DFT results

ZnSiTeO6 (P-31c), at 600 K by r2SCAN → upper cut-off frequency enclosing 50% of the integrated spectral thermal conductivity κ(ω) for 100 nm grains 97 cm⁻¹, upper cut-off frequency enclosing 90% of the integrated spectral thermal conductivity κ(ω) for 100 nm grains 409 cm⁻¹
wurtzite InSb (P63mc), temperature: 300 by r²SCAN+rVV10 → lattice thermal conductivity along the c axis at 300 K (BTE, r2SCAN) 11.20 W/(m K) [lab value: InSb (cubic, F-43m): thermal conductivity 0.17 W/(cm K) (300 K)]
Ta3S2 (Aem2) by r²SCAN+rVV10 → magnetization M 0.00 μ_B/atom
CuMn (Pmma, #51), periodic 2/2 multilayer by PBEsol → average volume per atom 11.0 Å³ per atom
NiO<sub>4</sub>SnZn (Imma, #74) by r²SCAN+U → electron DOS effective mass 0.27 m_e, effective DOS N<sub>c</sub> (T = 300 K) 3.6e+18 per cm³, spacing of the two lowest conduction bands in the spin channel of the CBM 2.03 eV, m<sub>h</sub> 2.2 m_e, valence-band density-of-states effective mass 5.3 m_e, valence band effective density of states N<sub>v</sub> at 300 K 3.1e+20 per cm³
Co5NiAl2 (I4/mmm) by PBEsol → average volume per atom 11.0 Å³ per atom
Cd<sub>3</sub>S<sub>3</sub>TeZn (P3m1, #156), (11-20)-oriented surface, 6.2 Å slab by PBEsol → computed electronic band gap 1.86 eV
HfZn<sub>2</sub>Zr (P4/mmm, #123) by r2SCAN (remark: doubtful) → orientationally averaged unscreened plasma frequency 2.243 eV
Br<sub>6</sub>Mo (R-3, #148) by r²SCAN+rVV10 → E_above_hull 2 meV atom⁻¹, atomization energy per atom 2.62 eV atom⁻¹, theoretical density 4.79 g cm⁻³
FeB-type hafnium monoboride, (001)-oriented surface by PBEsol → WF 3.51 eV
U2O3 (P-3m1) by r²SCAN+U → theoretical density 11.16 g cm⁻³
Ag<sub>2</sub>Ca<sub>2</sub>Sn (P4/mbm, #127) by r2SCAN → zz component of the Ca electric-field-gradient tensor in its principal axis system 1.24 ×10²¹ V/m², asymmetry parameter of the electric field gradient at Ca 0.55, absolute value of eQV_zz/h at the calcium nucleus 1.23 MHz, highest nuclear quadrupole resonance frequency of calcium 0.254 MHz, zz component of the Ag electric-field-gradient tensor in its principal axis system 9.63 ×10²¹ V/m², asymmetry parameter of the electric field gradient at Ag 0.06
Sr2Ir5Si4 (Fmmm) by r2SCAN → ε<sub>1</sub> at 633 nm -1.7, ε<sub>2</sub> at 633 nm 13
rhombohedral RbYS<sub>2</sub>(10-11)/orthorhombic ScAlN<sub>2</sub>(010) [wurtzite (10-10)] by r²SCAN+rVV10 → ideal work of separation 0.99 J/m², shortest nearest-neighbor distance across the interface 2.20 Å, interface dipole -0.27 eV
Al<sub>6</sub>NbTi (P4/mmm, #123) by HSE06 (remark: without LO-TO splitting) → highest optical phonon frequency at Γ 361 cm⁻¹
CrMo<sub>3</sub>Ta<sub>4</sub> (P4/mmm, #123) by r2SCAN → heat of formation -0.11 eV atom⁻¹
C<sub>5</sub>FeSe<sub>5</sub> (C2/c, #15) by rVV10 (remark: without LO-TO splitting) → highest optical phonon frequency at Γ 1171 cm⁻¹
BiCaO<sub>6</sub>SbSr (P222, #16) by r²SCAN shifted to the HSE06 gap → refractive index n (λ → ∞) 2.09, electronic dielectric constant 4.35, refractive index at 589 nm 2.16, optical anisotropy Δn in the long-wavelength limit 0.008, birefringence (λ = 589 nm) 0.008, Abbe number (ν<sub>d</sub>) 20
BaCuTeF (P4/nmm) by r2SCAN → zz component of the Ba electric-field-gradient tensor in its principal axis system 2.84 ×10²¹ V/m², asymmetry parameter of the electric field gradient at Ba 0.00, absolute value of eQV_zz/h at the barium nucleus 16.2 MHz, highest nuclear quadrupole resonance frequency of barium 8.11 MHz, zz component of the Cu electric-field-gradient tensor in its principal axis system 0.078 ×10²¹ V/m², asymmetry parameter of the electric field gradient at Cu 0.00
Cu<sub>4</sub>Ge<sub>3</sub>InLa<sub>2</sub> (P-4m2, #115) by r2SCAN → reflectance at 450 nm 47 %, reflectance at 550 nm 50 %, reflectance at 633 nm 50 %, reflectance at 650 nm 49 %
NbAl3 on 6H-SiC(000-1) by r2SCAN → interface energy per unit area 1.76 J/m²
O3-type sodium cobalt oxide, (0001) in-plane biaxial strain of -2% by PBEsol → total energy per atom referenced to zero strain 9.233 meV atom⁻¹
potassium yttrium tungstate (KYW<sub>2</sub>O<sub>8</sub>) (C2/c, #15), 600 K by r2SCAN → lattice heat conductivity 1.6 W/(m K), isotopically pure lattice thermal conductivity 1.6 W/(m K), lattice thermal conductivity including grain-boundary scattering (100 nm grains) 1.5 W/(m K), thermal diffusivity due to phonons 0.55 mm²/s, constant-volume volumetric heat capacity ρc_v 2.88 MJ/(m³ K), anharmonic phonon linewidth as a percentage of phonon frequency (weighted by heat capacity) 4.5
Ge<sub>6</sub>TaTi<sub>2</sub> (C222, #21) by r2SCAN → perceptual lightness L* 80, CIE a* 0.00, CIE b* 0.00, CIE 1976 a,b chroma 0.00